crystal & space group & functional & remark & result \\
\hline
Ge$_{2}$SeTe & R-3m, no. 166 & MS2 & - & volume of the conventional unit cell (hexagonal axes) 281.6 Å³; number of atoms in the cell 12; volume per atom 23.47 Å³ \\
LaFe3CoSb12 & R-3 & DFT-r2SCAN & - & volume of the conventional unit cell (hexagonal axes, Z = 3) 1139 Å³ \\
copper cobalt silicide Cu$_{3}$Co$_{4}$Si & I4/mmm, no. 139 & r2SCAN-L & doubtful: it relaxed to a cell whose proportions differ from the given one's by over 8% & volume of the conventional unit cell 176.0 Å³; number of formula units Z 2 \\
Ti-Ru-Ir compound Ti$_{3}$RuIr & I4mm, no. 107 & DFT-r2SCAN & - & volume of the conventional unit cell 149.2 Å³; number of formula units Z 2 \\
Pt-Cu compound PtCu & Cmmm, no. 65 & PW91 & - & volume of the conventional unit cell (4 atoms) 56.89 Å³; volume per atom 14.22 Å³ \\
MnSbSe2Br & Pnma & DFT-PBEsol & not the ground state & volume of the conventional unit cell 485.6 Å³; number of formula units Z 4 \\
Cd$_{3}$ZnS$_{3}$Se & Cm, no. 8 & optB88-vdW & - & volume of the conventional unit cell (16 atoms) 409.0 Å³; volume per atom 25.56 Å³ \\
Ga$_{5}$AsSb$_{4}$ & P4/mmm, no. 123 & PET-OMAD-S (machine-learned potential) & - & volume of the conventional unit cell 217.9 Å³; number of formula units Z 1 \\
LiZrRhGe & F-43m & DFT-PBEsol & - & volume of the conventional unit cell (Z = 4) 236.2 Å³; volume per atom 14.76 Å³ \\
Sc$_{4}$SiTe & C2/c, no. 15 & DFT-r2SCAN & - & volume of the conventional unit cell (Z = 4) 519.6 Å³ \\
lanthanum cobalt gallium carbide La$_{2}$Co$_{2}$GaC & Immm, no. 71 & DFT-r2SCAN & - & volume of the conventional unit cell (Z = 2) 226.9 Å³ \\
Bi$_{2}$Zn$_{3}$Ca$_{3}$SbH$_{3}$ & R3, no. 146 & DFT-PBEsol & - & volume of the conventional unit cell (hexagonal axes) 706.9 Å³; number of formula units Z 3; volume per atom 19.64 Å³ \\